Calculated properties

Mg2Pt4ZnSi3 in No. 115 was studied in r²SCAN, where its DOS(EF) (with SOC) equals 0.33 per eV per atom and its cohesive energy per atom with spin-orbit coupling (SOC) equals 4.60 eV atom⁻¹.
Within r2SCAN+U+rVV10, manganese(II) bromide in No. 164 is found to have a highest phonon frequency ω_max of 238 cm-1, a frequency of the highest longitudinal optical (LO) mode at the Γ point of 233 cm-1, a first moment of the normalized phonon density of states of 122 cm-1, a ΘD from the first moment of the phonon DOS of 233 K, a maximum phonon gap of 9 cm-1 and a zero-point vibrational energy of 22.6 meV per atom.
Sc2MgIn5 in No. 55 was studied in r²SCAN, where its elastic stiffness C44 equals 42.4 GPa, its elastic stiffness C55 equals 43.5 GPa and its elastic stiffness C66 equals 37.3 GPa.
Dy3NiGaSe7 in No. 173 (temp. 300 K) was studied in r²SCAN, where its third-order force as a percentage of the second-order force for classical thermal displacements equals 18, its 4ph percentage of the scattering rate of heat-carrying modes equals 6 and its coherences' conductivity κC as a percentage of total lattice thermal conductivity equals 18.
Within r2SCAN+rVV10, MgGaAlTe4 in No. 82 is found to have a me* in the ab plane of 0.54 m_e and a me*[001] of 0.45 m_e.
Within r²SCAN, ScVO4 in P21/c is found to have a zz component of the Sc electric-field-gradient tensor in its principal axis system of 4.04 ×10²¹ V/m², a (Vxx − Vyy)/Vzz at the Sc site of 0.55, an unsigned quadrupole coupling constant (QCC) of Sc of 21.5 MHz, a highest NQR transition frequency for Sc of 4.46 MHz, a zz component of the V electric-field-gradient tensor in its principal axis system of 8.11 ×10²¹ V/m² and a (Vxx − Vyy)/Vzz at the V site of 0.72.
Cu2In2Sn in P-3m1 was studied in r²SCAN, where its volume per atom equals 20.1 Å³ per atom.
Within HISS, CaCo4As2 (001) in No. 136 (9.0 Å thick film) is found to have a work function Φ of 4.13 eV.
ordered BeTe0.6Se0.4 in No. 119 was studied in r²SCAN, where its maximum longitudinal piezoelectric coefficient e33* equals 0.32 C/m², its maximum longitudinal piezoelectric strain constant equals 2.8 pC/N, its maximum shear piezoelectric charge constant equals 4.9 pC/N, its hydrostatic piezoelectric strain coefficient (magnitude) equals 0.0 pC/N, its maximum longitudinal piezoelectric voltage coefficient g33* equals 37.9 mV m/N and its square of the maximum thickness-mode electromechanical coupling factor equals 1.0 %.
TmCd3 in No. 63 was studied in r²SCAN, where its formation energy per atom equals -0.30 eV atom⁻¹.
Within r²SCAN, SrTcF6 in No. 166 is found to have an E_hull of 7 meV per atom, an atomization energy per atom of 4.83 eV atom⁻¹ and a crystal density of 4.64 g cm⁻³.
a film of cubic GaP(110) on orthorhombic InS(100) was studied in r2SCAN+rVV10, where its work of separation equals 0.657 J m⁻², its shortest distance across the interface equals 2.30 Å and its interface dipole (ID) equals -0.101 eV.
Within r²SCAN, Ti3ZnB4 in No. 187 is found to have a total magnetic moment per atom of 0.00 μ_B/atom.
Within r²SCAN, Ba3Bi2InO9 in No. 164 (remark: metallic, and in good metals electrons carry most of the heat) is found to have a Pugh ratio (K/G) of 1.73, a longitudinal sound velocity of 5.44 km/s, a vt of 3.11 km/s, a mean acoustic wave velocity of 3.46 km/s, a θD of 412 K and a lower limit of lattice thermal conductivity of 1.0 W m⁻¹ K⁻¹.
Within r²SCAN, LaPt5Sn2 in No. 71 is found to have an optical dielectric constant (real part, 633 nm) of -4.5 and an imaginary permittivity ε″ at 633 nm of 20.
Within r²SCAN, Ti2Pt9Cu in No. 123 is found to have a reflectivity at 450 nm of 66 %, a reflectivity at 550 nm of 65 %, a reflectivity at 633 nm of 64 % and a reflectivity at 650 nm of 64 %.